Simulation summary

SrAg<sub>2</sub>Sn<sub>2</sub> [P4/nmm] by OFR2 => unit cell volume (10 atoms) 248.0 Å³, volume per atom 24.80 Å³
TaNbMo<sub>8</sub> [Cmmm] by BEEF-vdW => unit cell volume 326.3 Å³, number of formula units Z 2, volume per atom 16.32 Å³
Mg<sub>3</sub>SnS<sub>4</sub> [P4/mmm] by PET-OMAD-S (machine-learned potential) => unit cell volume 153.8 Å³, number of atoms in the cell 8
AgAuIn<sub>2</sub>O<sub>4</sub> [P2/m] by r²SCAN => unit cell volume 118.0 Å³, number of atoms in the cell 8, volume per atom 14.75 Å³
ZrTiV4Mo6 [C2/m] by r²SCAN+SOC => unit cell volume 365.0 Å³, number of atoms in the cell 24
ZrMoN<sub>2</sub> [P-6m2] by PBE => unit cell volume (4 atoms) 44.83 Å³, volume per atom 11.21 Å³
half-Heusler HfNiSn by r²SCAN => unit cell volume 224.4 Å³, number of formula units Z 4
CdZnSe<sub>2</sub> [P-4m2] by HSE06 => unit cell volume 103.8 Å³, number of formula units Z 1